Computed values

r²SCAN predicts that tetragonal RbPbCu2F8 in I-4 has a cell volume V of 344.9 Å³ and a number of atoms in the cell of 24.
PBEsol predicts that cubic GeAl2O4 in Fd-3m has a cell volume V (Z = 8) of 596.9 Å³ and a volume per atom of 10.66 Å³.